{"formula": "tetragonal magnesium hydride", "xc": "PET-MAD-S 1.6+D3(BJ) (machine-learned potential)", "conventional cell volume (6 atoms) [Å³]": 58.72}
{"formula": "InGa2Al3P6 (indium gallium aluminum phosphide)", "sg": "R3, No. 146", "xc": "PET-MAD-S 1.6+D3(BJ) (machine-learned potential)", "cell volume (hexagonal axes) [Å³]": 754.0, "number of formula units Z": 3}
{"formula": "Ga4Al3As7 (gallium aluminum arsenide)", "sg": "P1, No. 1", "xc": "LDA", "volume of the unit cell (14 atoms) [Å³]": 315.6}
{"formula": "hexagonal Pd2Ge", "sg": "P-62m", "xc": "PBEsol", "volume of the conventional unit cell [Å³]": 132.6, "number of formula units Z": 3}
{"formula": "Pb2ZrTiO6", "sg": "P4/mmm", "xc": "PET-OMat-S (machine-learned potential)", "cell volume (10 atoms) [Å³]": 135.8}
{"formula": "C4 Si1 Ti1 V2", "sg": "P3m1, No. 156", "xc": "LDA", "volume of the unit cell [Å³]": 88.56, "number of atoms in the cell": 8}
{"formula": "BaCa3O4 (barium calcium oxide)", "sg": "Cmmm, No. 65", "xc": "PBEsol", "cell volume [Å³]": 246.5, "number of atoms in the cell": 16, "volume per atom [Å³]": 15.41}
{"formula": "PdSiS", "sg": "Pca21", "xc": "HSE06", "unit cell volume (Z = 4) [Å³]": 193.5, "volume per atom [Å³]": 16.12}
{"formula": "β-germanium(IV) nitride", "xc": "PET-OMat-S (machine-learned potential)", "unit cell volume [Å³]": 177.8, "number of atoms in the cell": 14}
{"formula": "Sc2AuCu intermetallic", "sg": "Fm-3m, No. 225", "xc": "SCAN", "conventional cell volume (Z = 4) [Å³]": 287.6}
{"formula": "ScZr2As", "sg": "Cmcm", "xc": "r2SCAN", "unit cell volume (16 atoms) [Å³]": 336.7}
{"formula": "Mn1 O6 Si2 Sr1", "sg": "C2/c, No. 15", "xc": "r2SCAN+U", "unit-cell volume [Å³]": 484.8, "number of formula units Z": 4}
{"formula": "Ca4LaSe5 (calcium lanthanum selenide)", "sg": "I4/mmm, No. 139", "xc": "r2SCAN+rVV10", "unit-cell volume (20 atoms) [Å³]": 527.2}
{"formula": "YBi2O4Cl", "sg": "P4/mmm", "xc": "PBEsol", "cell volume V (Z = 1) [Å³]": 130.6}
{"formula": "Al1 Hg1 I1 Se1", "sg": "P3m1, No. 156", "xc": "BEEF-vdW", "cell volume V (4 atoms) [Å³]": 151.6, "volume per atom [Å³]": 37.91}
{"formula": "Bi3 Se2 Te2", "sg": "C2/m, No. 12", "xc": "r2SCAN+rVV10", "unit cell volume [Å³]": 459.6, "number of formula units Z": 2}
{"formula": "RbTlF4 (rubidium thallium fluoride)", "sg": "P4/mbm, No. 127", "xc": "PBE", "unit cell volume (12 atoms) [Å³]": 244.3}
{"formula": "Ag4SnBi intermetallic", "sg": "F-43m, No. 216", "xc": "rev-vdW-DF2", "conventional cell volume [Å³]": 507.2, "number of formula units Z": 4, "volume per atom [Å³]": 21.13}
{"formula": "CsHgBiF6", "sg": "P3", "xc": "SevenNet-l3i5 (machine-learned potential)", "unit cell volume (9 atoms) [Å³]": 148.8}
{"formula": "rock-salt SnS", "sg": "Fm-3m", "xc": "LDA", "cell volume [Å³]": 183.3, "number of atoms in the cell": 8, "volume per atom [Å³]": 22.91}
{"formula": "dicalcium silicide (Ca2Si)", "sg": "P63/mmc, No. 194", "xc": "MACE-MPA-0 (machine-learned potential)", "unit cell volume (6 atoms) [Å³]": 158.0}
{"formula": "Ag2 Ca1 Ni2 Si4 Sr1", "sg": "C222, No. 21", "xc": "r2SCAN", "conventional cell volume [Å³]": 352.6, "number of atoms in the cell": 20}
{"formula": "PdCu2Sn2 intermetallic", "sg": "P-6m2, No. 187", "xc": "PBEsol", "cell volume (Z = 1) [Å³]": 88.42, "volume per atom [Å³]": 17.68}
{"formula": "Ge3 N8 Zr3", "sg": "R3, No. 146", "xc": "PBE", "unit cell volume (hexagonal axes, Z = 3) [Å³]": 552.8, "volume per atom [Å³]": 13.16}